At the r2SCAN level, TiMoSn [I4/mmm, no. 139] shows a volume of the conventional unit cell of 228.6 Å³, a number of atoms in the cell of 12 and a volume per atom of 19.05 Å³. At the r2SCAN level, clausthalite (lead monoselenide) shows a volume of the conventional unit cell of 235.9 Å³ and a number of atoms in the cell of 8. According to HSE06, Ti3W5 [Cmmm, no. 65] has a volume of the conventional unit cell (16 atoms) of 252.3 Å³ and a volume per atom of 15.77 Å³. At the rev-vdW-DF2 level, COTe [R3m, no. 160] shows a volume of the conventional unit cell (hexagonal axes, Z = 3) of 243.8 Å³. At the r2SCAN+U level, V2SiO6 [P4_2/mnm, no. 136] shows a volume of the conventional unit cell of 163.4 Å³ and a number of atoms in the cell of 18. According to r2SCAN+rVV10, CuTiTeO5 [P2_12_12_1, no. 19] has a volume of the conventional unit cell of 382.7 Å³ and a number of atoms in the cell of 32. According to SOGGA, PdAl6 [P4/mmm] has a volume of the conventional unit cell (Z = 1) of 116.5 Å³. According to r2SCAN, CrPaS4 [C2/c] has a volume of the conventional unit cell (Z = 4) of 555.6 Å³. According to r2SCAN+rVV10, Mg(O2)F2 [C2/m] has a volume of the conventional unit cell of 130.3 Å³ and a number of atoms in the cell of 10. At the r2SCAN level, Tl3Bi2Mn2Br13 [P1, no. 1] shows a volume of the conventional unit cell (20 atoms) of 707.0 Å³ and a volume per atom of 35.35 Å³. At the r2SCAN level, Mg2ZnO3 [Pmmm, no. 47] shows a volume of the conventional unit cell (Z = 2) of 113.1 Å³. According to PET-OMat-S (machine-learned potential), Rh2ZnPtBi8 [I4/mmm, no. 139] has a volume of the conventional unit cell (24 atoms) of 642.2 Å³. According to PBEsol, Sc3AlN4 [P-43m, no. 215] has a volume of the conventional unit cell of 105.6 Å³ and a number of formula units Z of 1. At the r2SCAN level, CrRu3 [Pmmn, no. 59] shows a volume of the conventional unit cell (8 atoms) of 104.2 Å³ and a volume per atom of 13.03 Å³. At the r2SCAN+rVV10 level, Mn4Fe2AlSi [P-4m2, no. 115] shows a volume of the conventional unit cell of 97.12 Å³ and a number of atoms in the cell of 8. At the PET-MAD-S 1.6 (machine-learned potential) level, Ti6MoAlC4 [P-6m2, no. 187] shows a volume of the conventional unit cell (Z = 1) of 151.3 Å³ and a volume per atom of 12.61 Å³. According to PBE+D3, BiMg2VO6 [Pnma] has a volume of the conventional unit cell of 530.0 Å³ and a number of atoms in the cell of 40. At the N12 level, Ag2ZnSiO4 [I-42m, no. 121] shows a volume of the conventional unit cell of 203.0 Å³ and a number of formula units Z of 2. At the HSE06 level, Ti3Pb [P6_3/mmc, no. 194] shows a volume of the conventional unit cell (8 atoms) of 145.4 Å³. At the r2SCAN level, Ba3Sc2P4 [Pnma] shows a volume of the conventional unit cell (Z = 4) of 1110 Å³ and a volume per atom of 30.84 Å³. According to r2SCAN, SNAS (Sr3Al3NbSi2O14) has a volume of the conventional unit cell (23 atoms) of 293.7 Å³. According to r2SCAN, MgIn2Se4 [Fd-3m] has a volume of the conventional unit cell (56 atoms) of 1456 Å³. At the r2SCAN level, BaMnSe2 [Pnma, no. 62] shows a volume of the conventional unit cell of 464.8 Å³ and a number of atoms in the cell of 16. According to LDA, cubic CsHgCl3 [Pm-3m] has a volume of the conventional unit cell of 142.2 Å³ and a number of atoms in the cell of 5.